Simulation summary

DFT-r2SCAN predicts that AlCuPt (C2/m, No. 12) has a volume of the conventional unit cell (Z = 4) of 162.8 Å³.
DFT-HSE06 predicts that Y5B (R-3m) has a volume of the conventional unit cell (hexagonal axes, Z = 3) of 529.6 Å³.